Calculated properties

formula & symmetry & case & functional & remark & result \\
\hline
monoclinic Rb$_3$Sc$_2$PuS$_6$ & C2/m, monoclinic & - & r2SCAN+rVV10 & - & absolute difference between majority- and minority-spin VBM energies 1.38 eV; energy separation between the spin-up and spin-down conduction band minima 0.19 eV \\
monoclinic Mo$_4$O$_{11}$ & P2$_1$/c, monoclinic & (0 0 1) face & r²SCAN & - & vacuum work function 6.12 eV \\
trigonal PtTiMoS$_6$ & P3m1, trigonal & - & HSE06 & doubtful: it includes the strain energy of another functional's geometry & E$_f$ -0.77 eV atom⁻¹ \\
F6 In1 Sc1 & R-3 & p-type conduction & HSE06 with spin–orbit coupling & The holes are so heavy that they may hop rather than move in bands, which the calculation assumes & Seebeck coefficient (1e+18 cm⁻³ doping, 600 K) 889 uV/K; Seebeck coefficient (1e+19 cm⁻³ doping, 600 K) 691 uV/K; Seebeck coefficient (1e+20 cm⁻³ doping, 600 K) 493 uV/K; Seebeck coefficient (1e+21 cm⁻³ doping, 600 K) 294 uV/K \\